1. thallium tantalum niobium oxide Tl2TaNbO6 (R3, rhombohedral): r²SCAN with independent particles and HSE06's gap, at 589 nm refractive-index anisotropy Δn at 589 nm (when below the direct energy gap) 0.034, refractive index at 589 nm (for photon energies below the direct gap) 2.04
2. lead titanium oxide PbTi2O6 (Pbcn, orthorhombic): r²SCAN with independent particles and HSE06's gap, at 589 nm refractive-index anisotropy Δn at 589 nm (when below the direct energy gap) 0.129, refractive index at 589 nm (for photon energies below the direct gap) 2.50